Calculated properties

C34H38N4O2 (space group P-1) by r²SCAN+rVV10 → m*_h (17° off [101]) 2.3 m0, hole effective mass at 30° from the a axis 24 m0
Ba2SrTe3 (space group Immm) by r²SCAN+rVV10 → volume 41.1 Å³/atom